1. monoclinic BaSrBi₄ (No. 6): r²SCAN+rVV10 absorption of a small sphere in water (400 to 700 nm) 14 μm²/μm³, absorption of a small sphere in water (700 to 1350 nm) 3.8 μm²/μm³
2. tetragonal Ba₃Rh₂O₇ (No. 139): r2SCAN absorption of a small sphere in water (400 to 700 nm) 18 μm²/μm³, absorption of a small sphere in water (700 to 1350 nm) 14 μm²/μm³